Computed values

Zr3PSe3 (P21/m) by r2SCAN meta-GGA -> energy above the convex hull 37 meV/atom, cohesion energy 5.60 eV per atom, electronic density of states at the Fermi level N(EF) 0.36 per eV per atom, unrenormalized Sommerfeld coefficient γ0 5.95 mJ/(mol K²), theoretical density 5.76 g/cm^3